TiPt4Zn2Ga (P4/mmm); r2SCAN meta-GGA; compression modulus: 200 GPa
YSc2Ga3O9 (P63cm), temperature: 300; Boltzmann equation in PET-MAD, on a structure that the potential relaxed and DFT didn't; average phonon thermal conductivity at 300 K from Boltzmann transport with an ML potential: 9.88 W/m·K; largest eigenvalue of the κ_l tensor at 300 K (MLIP + BTE): 11.27 W/m·K; smallest principal value of the MLIP-based BTE lattice thermal conductivity tensor at 300 K: 9.19 W/m·K; κ_L,max/κ_L,min at 300 K (MLIP, BTE): 1.23; MLIP-BTE average κ_lat at 300 K with no isotope scattering: 10.08 W/m·K; average fractional linewidth Γ/ω at T = 300 K from the phonon BTE with an ML potential: 2.03 %
a-Hf0.92Ge0.08Ox; r2SCAN+rVV10 (remark: a learned potential made the glass; this method failed its lab check; its conductivities tend to be low); 100 K thermal conductivity by the Allen-Feldman (AF) method: 0.405 W/m·K; 150 K thermal conductivity by the Allen-Feldman (AF) method: 0.558 W/m·K; 200 K thermal conductivity by the Allen-Feldman (AF) method: 0.677 W/m·K; 250 K thermal conductivity by the Allen-Feldman (AF) method: 0.764 W/m·K; 400 K thermal conductivity by the Allen-Feldman (AF) method: 0.908 W/m·K; 500 K thermal conductivity by the Allen-Feldman (AF) method: 0.953 W/m·K
C26H24Cl2CoN8O10S2 (#2); r2SCAN+rVV10; site-projected magnetic moment of Co: 2.58 μ_B
defect chalcopyrite mercury indium selenide; B3LYP; ΔH_f: -0.56 eV/atom
MoNb6V (#139); r2SCAN meta-GGA; ε_2^inter(0.5 eV): 117; ε_2^inter(0.75 eV): 70; ε_2^inter(1 eV): 34; ε_2^inter(1.25 eV): 25; ε_2^inter(1.5 eV): 21; ε_2^inter(2 eV): 22
As4CrLa2Pd3 (#115); r2SCAN meta-GGA; compression modulus: 107 GPa
Ca2Hf3S8 (#12); r2SCAN meta-GGA; energy separation between the two highest valence bands: 0.03 eV
CeMnO8P2 (#164); r2SCAN+U; magnetization: 0.38 T
Ba2BiTcO6 (I4/m); r2SCAN meta-GGA; ab-plane effective electron mass: 1.8 mₑ; electron m* (∥ c): 45 mₑ
AlF6GaMg (#149); r2SCAN meta-GGA; energy above the hull (EAH): 123 meV/atom; cohesive energy per atom: 4.80 eV/atom; calculated density: 3.08 g/cm3
NbTe2 (P-6m2); r2SCAN+rVV10; current spin polarisation P: -10 %
AlB3Ir4 (#47); r2SCAN meta-GGA; Bader partial charge averaged over Ir sites: -0.75 e; Bader partial charge averaged over Al sites: 2.18 e; Bader partial charge averaged over B sites: 0.27 e
Cu2STe (I-42d); DFT-LDA (remark: doubtful: it relaxed to a cell whose proportions differ from the given one's by over 8%); min. optical phonon freq. at Γ (imag. as negative): 50.09 cm⁻¹
Cr3RbS3 (#176), for T = 300 K; r2SCAN meta-GGA; a-axis lattice thermal conductivity: 0.72 W/m·K; lattice thermal conductivity along the b axis: 0.72 W/m·K; lattice thermal conductivity κ_l in the c direction: 7.8 W/m·K
FeRu6P4 (P-6m2); r2SCAN meta-GGA; 3d-projected electron count per Fe site in the occupied bands: 6.4; mean energy of the filled iron 3d states measured from the Fermi level: -3.92 eV; 4d-projected electron count per Ru site in the occupied bands: 7.3; mean energy of the filled ruthenium 4d states measured from the Fermi level: -2.98 eV; 3p-projected electron count per P site in the occupied bands: 3.4; mean energy of the filled phosphorus 3p states measured from the Fermi level: -5.38 eV
MgTe (R-3m), +0.5% biaxial strain in the (0001) plane; HSE06+D3(BJ); min. optical phonon freq. at Γ (imag. as negative): 64.18 cm⁻¹
DyK2Se4Tb (#10); r2SCAN+rVV10; shortest Dy–Se distance: 2.87 Å; shortest Tb–Se distance: 2.88 Å; shortest K–Se distance: 3.26 Å
AuLaPb (#194); r2SCAN meta-GGA; resistivity–mean free path product along the worst axis: 142 ×10⁻¹⁶ Ω m²
Ca5In4La (#123); r2SCAN meta-GGA; PDOS(E_F) of calcium 3d orbitals per eV per atom of Ca: 0.39; PDOS(E_F) of lanthanum 5d orbitals per eV per atom of La: 1.79; PDOS(E_F) of lanthanum 4f orbitals per eV per atom of La: 0.12; PDOS(E_F) of indium 5s orbitals per eV per atom of In: 0.040; PDOS(E_F) of indium 5p orbitals per eV per atom of In: 0.57
AlS6Y3 (#36); r2SCAN meta-GGA; energy separation between the two highest valence bands: 0.00 eV
FeLa2LiO6 (#148); DFT (PBEsol) (remark: not the ground state); V/N: 11.0 Å^3/atom
Mg3MoO6 (#146); r2SCAN shifted to the HSE06 gap; ordinary-ray index of refraction at a wavelength of 589 nm: 2.21; c-axis refractive index at 589 nm: 2.18
Sc4RuCu2Ga (R-3m), (10-10) surface, 6.6 Å film; r2SCAN meta-GGA; electron work function: 3.48 eV